## NaGaGeSeS3 (space group P1, No. 1)
DFT (r2SCAN) results
mean distance from Se to its 2 nearest neighbours: 2.389 Å